Compound  Space group  Functional  avg. distance from Nb to its 6 NNs [Å]
ScNbO4  P21/c  HSE06  1.981